{"compound": "Li₃Mn₂GaO₆", "space_group": "C2/m", "method": "PBE+U", "magnetic moment [μB/formula unit]": 0.00}